Simulation summary

Task: estimate the MACE-MPA-0 (machine-learned potential) result for Ce2Co2SiGeH2 [P4mm] (1 + 1 superlattice).
Answer: shear modulus (VRH average) 58.63 GPa, Young's modulus E in the Hill approximation 146.0 GPa, highest Γ-point phonon frequency of the simulation cell 868.8 cm⁻¹, Poisson's ratio (Voigt–Reuss–Hill average) 0.245, longitudinal sound velocity v_l (polycrystalline) 4.916 km s⁻¹ and polycrystalline transverse sound velocity 2.858 km s⁻¹

Task: estimate the PET-MAD-S 1.6 (machine-learned potential) result for LiAgSc2Se3Te [P1].
Answer: shear modulus (VRH average) 6.80 GPa, Young's modulus E in the Hill approximation 19.19 GPa, Poisson's ratio (Voigt–Reuss–Hill average) 0.411, longitudinal sound velocity v_l (polycrystalline) 3.296 km s⁻¹, polycrystalline transverse sound velocity 1.283 km s⁻¹ and Debye temperature Θ_D from the average sound velocity 141.6 K